Crystal	Space group	System	Method	Remark	Result
RbVBr6	C2/m, no. 12	-	r2SCAN+rVV10	doubtful: it includes the strain energy of another functional's geometry	formation energy -1.3 eV atom⁻¹
Sr2Bi2O7	Imma	-	DFT-PBEsol	without LO-TO splitting	highest phonon wavenumber at q = 0 (without LO–TO splitting) 657 cm⁻¹
Bi2Ti4O11	C2/c	Ti vacancy, site 8f at 0.15 0.26 0.02	r2SCAN with HSE06 band edges	further charges may be stable	zero-phonon line for electron capture in charge state +1 2.35 eV; relaxation energy for electron capture in charge state +1 1.15 eV; mean phonon energy ħω for electron capture at q = +1 77 meV; Huang–Rhys factor (lower bound) for electron capture in the +1 charge state 14.9; classical energy barrier to non-radiative electron capture by the defect in charge state +1 0.32 eV; vertical emission energy for radiative electron capture by the +1 state 1.21 eV
Ba3ScHf2O9	P-3m1, no. 164	-	DFT-r2SCAN	-	net μ_spin (SOC) 0.99 μB per formula unit
Y2Ag3	I4/mmm, no. 139	-	DFT-r2SCAN	-	G 27 GPa; modulus of elasticity in tension 73 GPa
NiRhSe4	P2/m, no. 10	-	DFT-r2SCAN	-	crystal density 7.01 g/cm3; cohesion energy 3.75 eV atom⁻¹; DOS at the Fermi level 0.487 per eV per atom
Fm-3m ZrN(100) on Fm-3m PbSe(100)	-	-	r2SCAN+rVV10	-	shortest interfacial contact distance 2.85 Å
NiCoP4O12	C2/c, no. 15	-	r2SCAN+U	-	frequency of the highest phonon mode 1377 cm⁻¹; highest zone-center longitudinal optical phonon frequency 1364 cm⁻¹; ⟨ω_ph⟩ 524 cm⁻¹; Debye temp. (from avg. phonon frequency) 1005 K; maximum phonon gap 120 cm⁻¹; E_ZPE 97.5 meV atom⁻¹
Sr2Ti2Sb2OF2	I4/mmm, no. 139	-1% isotropic strain within the (001) plane	SevenNet-0 (machine-learned potential)	-	cell volume per atom 20 Å^3/atom
HfPtZn2	F-43m	-	DFT-r2SCAN	-	plasma frequency ω_p 3.61 eV; Fermi velocity v_F (rms) 4.47 ×10⁵ m/s; resistivity–mean free path product (ρλ) 18.5 ×10⁻¹⁶ Ω m²
MnGa2Se4	P-42m	(101) surface, ending in half a plane of GaSe2 over Se, from the bulk band edges	DFT-HSE06	-	surface electron affinity (EA) 4.2 eV
α-Al2O3	R-3c	Cl on O's site next to Y on Al's site	DFT-HSE06	-	(2+/+) defect level above the top of the valence band 0.28 eV; (2+/+) defect level below the bottom of the conduction band 7.83 eV
ordered CdTe0.75Se0.25	R3m, no. 160	point defect Se_i, growth conditions most conducive to defect formation	r2SCAN+rVV10 with HSE06 band edges	further charges may be stable	ΔE_f(q = 0) with the Fermi energy at the VBM 1.41 eV; ΔE_f(q = -1) with the Fermi energy at the VBM 3.24 eV; ΔE_f(q = -2) with the Fermi energy at the VBM 4.43 eV
BaV6S8	R-3	-	DFT-r2SCAN	-	largest spin magnetic moment in an atom-centered sphere 1.58 μ_B
Mg8Pt2Zn	Immm, no. 71	-	DFT-r2SCAN	-	occupation n_5d per Pt atom 9.5; band center ε_5d − E_F of occupied Pt states -3.42 eV; occupation n_3d per Zn atom 10; band center ε_3d − E_F of occupied Zn states -7.46 eV
LaCuW2O8	P-1	(100) surface	DFT-r2SCAN	-	E_surf 0.5 J m-2